Computed values

According to r2SCAN meta-GGA, monoclinic Ta4BC [P2/m, no. 10] has an avg. Bader vol. (Ta) of 15.5 Å³, an avg. Bader vol. (B) of 11.6 Å³ and an avg. Bader vol. (C) of 11.3 Å³. According to r2SCAN+rVV10, orthorhombic Bi2BaTe4 [Cmcm, no. 63] has an avg. Bader vol. (Ba) of 29.4 Å³, an avg. Bader vol. (Bi) of 26.6 Å³ and an avg. Bader vol. (Te) of 44.2 Å³. At the r2SCAN meta-GGA level, cubic Zn6Ir [Fm-3m, no. 225] shows an avg. Bader vol. (Ir) of 20.0 Å³ and an avg. Bader vol. (Zn) of 14.1 Å³. According to r2SCAN meta-GGA, cubic PdMoTiZr [F-43m, no. 216] has an avg. Bader vol. (Zr) of 13.7 Å³, an avg. Bader vol. (Ti) of 10.8 Å³, an avg. Bader vol. (Mo) of 21.7 Å³ and an avg. Bader vol. (Pd) of 21.3 Å³. According to r2SCAN+U, CrSbO4 [Cmmm] has an avg. Bader vol. (Cr) of 7.8 Å³, an avg. Bader vol. (Sb) of 8.9 Å³ and an avg. Bader vol. (O) of 12.0 Å³. According to r2SCAN meta-GGA, hexagonal In3CoSc3Ge2 [P-62m, no. 189] has an avg. Bader vol. (Sc) of 12.4 Å³, an avg. Bader vol. (Co) of 17.4 Å³, an avg. Bader vol. (In) of 21.7 Å³ and an avg. Bader vol. (Ge) of 26.9 Å³. At the r2SCAN meta-GGA level, orthorhombic GeS [P2_12_12_1, no. 19] shows an avg. Bader vol. (Ge) of 20.5 Å³ and an avg. Bader vol. (S) of 25.9 Å³. According to r2SCAN meta-GGA, Fe3Rh4Ge [P4/mmm] has an avg. Bader vol. (Fe) of 10.2 Å³, an avg. Bader vol. (Rh) of 16.0 Å³ and an avg. Bader vol. (Ge) of 12.3 Å³. According to r2SCAN+rVV10, triclinic C13H13N4O7P [P-1, no. 2] has an avg. Bader vol. (C) of 10.7 Å³, an avg. Bader vol. (H) of 5.4 Å³, an avg. Bader vol. (P) of 3.2 Å³, an avg. Bader vol. (O) of 15.6 Å³ and an avg. Bader vol. (N) of 10.2 Å³. At the r2SCAN meta-GGA level, orthorhombic Zn3AuNi2Zr2Hf [Amm2, no. 38] shows an avg. Bader vol. (Hf) of 14.4 Å³, an avg. Bader vol. (Zr) of 14.3 Å³, an avg. Bader vol. (Ni) of 17.9 Å³, an avg. Bader vol. (Au) of 22.1 Å³ and an avg. Bader vol. (Zn) of 15.0 Å³. At the r2SCAN meta-GGA level, Ti2FeCoSb2 [P-4m2] shows an avg. Bader vol. (Ti) of 11.2 Å³, an avg. Bader vol. (Fe) of 15.3 Å³, an avg. Bader vol. (Co) of 15.7 Å³ and an avg. Bader vol. (Sb) of 25.1 Å³. At the r2SCAN meta-GGA level, orthorhombic ZnCs2H4 [Pnma, no. 62] shows an avg. Bader vol. (Cs) of 38.9 Å³, an avg. Bader vol. (Zn) of 16.8 Å³ and an avg. Bader vol. (H) of 13.7 Å³. At the r2SCAN meta-GGA level, La3PdSi3 [C2/m] shows an avg. Bader vol. (La) of 24.1 Å³, an avg. Bader vol. (Pd) of 23.8 Å³ and an avg. Bader vol. (Si) of 25.1 Å³. According to r2SCAN+rVV10, rhombohedral PaDy3Rb3S8 [R-3m, no. 166] has an avg. Bader vol. (Rb) of 28.0 Å³, an avg. Bader vol. (Dy) of 15.8 Å³, an avg. Bader vol. (Pa) of 20.1 Å³ and an avg. Bader vol. (S) of 33.3 Å³. According to r2SCAN meta-GGA, rhombohedral ZnCuNi2Sc4 [R-3m, no. 166] has an avg. Bader vol. (Sc) of 11.3 Å³, an avg. Bader vol. (Ni) of 22.4 Å³, an avg. Bader vol. (Cu) of 21.1 Å³ and an avg. Bader vol. (Zn) of 21.3 Å³. According to r2SCAN meta-GGA, hexagonal Pd2LaCaP2 [P6_3/mmc, no. 194] has an avg. Bader vol. (Ca) of 13.4 Å³, an avg. Bader vol. (La) of 20.7 Å³, an avg. Bader vol. (Pd) of 21.6 Å³ and an avg. Bader vol. (P) of 22.6 Å³. At the r2SCAN meta-GGA level, rhombohedral Ru4Hf3Y [R-3m, no. 166] shows an avg. Bader vol. (Y) of 13.1 Å³, an avg. Bader vol. (Hf) of 13.3 Å³ and an avg. Bader vol. (Ru) of 21.7 Å³. According to r2SCAN meta-GGA, LaCu2SiP [I4mm] has an avg. Bader vol. (La) of 20.2 Å³, an avg. Bader vol. (Cu) of 13.5 Å³, an avg. Bader vol. (Si) of 15.8 Å³ and an avg. Bader vol. (P) of 20.5 Å³. At the r2SCAN+rVV10 level, trigonal Sb3TeI7 [P3m1, no. 156] shows an avg. Bader vol. (Sb) of 23.8 Å³, an avg. Bader vol. (Te) of 41.5 Å³ and an avg. Bader vol. (I) of 46.0 Å³. At the r2SCAN meta-GGA level, trigonal AlYTeO6 [P-31c, no. 163] shows an avg. Bader vol. (Y) of 12.8 Å³, an avg. Bader vol. (Al) of 3.2 Å³, an avg. Bader vol. (Te) of 8.3 Å³ and an avg. Bader vol. (O) of 13.7 Å³. At the r2SCAN+rVV10 level, rhombohedral PdLa8As3Te4 [R-3m, no. 166] shows an avg. Bader vol. (La) of 23.9 Å³, an avg. Bader vol. (Pd) of 35.4 Å³, an avg. Bader vol. (As) of 35.7 Å³ and an avg. Bader vol. (Te) of 42.4 Å³. According to r2SCAN meta-GGA, tetragonal CoCeGe3 [I4mm, no. 107] has an avg. Bader vol. (Ce) of 20.2 Å³, an avg. Bader vol. (Co) of 14.1 Å³ and an avg. Bader vol. (Ge) of 18.7 Å³. According to r2SCAN+rVV10, orthorhombic InPbBr2Cl [Cmcm, no. 63] has an avg. Bader vol. (Pb) of 24.8 Å³, an avg. Bader vol. (In) of 29.6 Å³, an avg. Bader vol. (Br) of 37.3 Å³ and an avg. Bader vol. (Cl) of 33.1 Å³. At the r2SCAN+U level, orthorhombic UK2I5 [Pnma, no. 62] shows an avg. Bader vol. (K) of 23.4 Å³, an avg. Bader vol. (U) of 24.5 Å³ and an avg. Bader vol. (I) of 51.7 Å³. According to r2SCAN meta-GGA, FePd8Au3 [P-1] has an avg. Bader vol. (Fe) of 10.9 Å³, an avg. Bader vol. (Pd) of 15.3 Å³ and an avg. Bader vol. (Au) of 17.2 Å³. According to r2SCAN+U, monoclinic ScCuTlF6 [C2, no. 5] has an avg. Bader vol. (Tl) of 32.0 Å³, an avg. Bader vol. (Cu) of 9.2 Å³, an avg. Bader vol. (Sc) of 8.3 Å³ and an avg. Bader vol. (F) of 16.2 Å³. According to r2SCAN meta-GGA, tetragonal CoMnY2Si2 [P-4m2, no. 115] has an avg. Bader vol. (Y) of 16.9 Å³, an avg. Bader vol. (Mn) of 12.9 Å³, an avg. Bader vol. (Co) of 14.5 Å³ and an avg. Bader vol. (Si) of 24.5 Å³. At the r2SCAN meta-GGA level, La2CoNi3As4 [P-4m2] shows an avg. Bader vol. (La) of 20.3 Å³, an avg. Bader vol. (Co) of 13.4 Å³, an avg. Bader vol. (Ni) of 13.2 Å³ and an avg. Bader vol. (As) of 19.3 Å³. According to r2SCAN meta-GGA, Ca3Hf2NbN6 [C2/m] has an avg. Bader vol. (Ca) of 11.4 Å³, an avg. Bader vol. (Hf) of 10.8 Å³, an avg. Bader vol. (Nb) of 10.6 Å³ and an avg. Bader vol. (N) of 14.2 Å³. According to r2SCAN meta-GGA, orthorhombic FeVZr [Imma, no. 74] has an avg. Bader vol. (Zr) of 15.2 Å³, an avg. Bader vol. (V) of 14.5 Å³ and an avg. Bader vol. (Fe) of 17.7 Å³. At the r2SCAN meta-GGA level, orthorhombic CrTmB4 [Pbam, no. 55] shows an avg. Bader vol. (Tm) of 12.4 Å³, an avg. Bader vol. (Cr) of 9.3 Å³ and an avg. Bader vol. (B) of 8.9 Å³. At the r2SCAN meta-GGA level, monoclinic Cu7Ni5 [C2/m, no. 12] shows an avg. Bader vol. (Ni) of 11.0 Å³ and an avg. Bader vol. (Cu) of 10.9 Å³.